We ran r2SCAN meta-GGA on ordered Ta₀.₅Nb₀.₅Mn [Fm3̄m, no. 225] and found that its cohesive energy per atom is 5.26 eV per atom, its electronic DOS g(E_F) is 0.30 per eV per atom, its band-structure Sommerfeld coefficient γ_band is 1.40 mJ/(mol K²), its crystal density is 11.25 g/cc and its E_form (SOC) is -0.061 eV per atom.

We ran r2SCAN+rVV10 on HI₂ [C2/m, no. 12] and found that its cohesive energy per atom is 1.67 eV per atom, its electronic DOS g(E_F) is 0.17 per eV per atom, its band-structure Sommerfeld coefficient γ_band is 1.17 mJ/(mol K²), its crystal density is 3.85 g/cc and its E_form (SOC) is 0.077 eV per atom.

When CuI₃ (copper iodide) [P1̄, no. 2] is calculated with r2SCAN+rVV10, the cohesive energy per atom is 2.21 eV per atom, the electronic DOS g(E_F) is 0.12 per eV per atom, the band-structure Sommerfeld coefficient γ_band is 1.12 mJ/(mol K²), the crystal density is 5.45 g/cc and the E_form (SOC) is -0.086 eV per atom.

We ran r2SCAN meta-GGA on Ti₅Mn₄In intermetallic [P4/mmm, no. 123] and found that its cohesive energy per atom is 4.02 eV per atom, its electronic DOS g(E_F) is 0.61 per eV per atom, its band-structure Sommerfeld coefficient γ_band is 14.3 mJ/(mol K²) and its crystal density is 6.48 g/cc.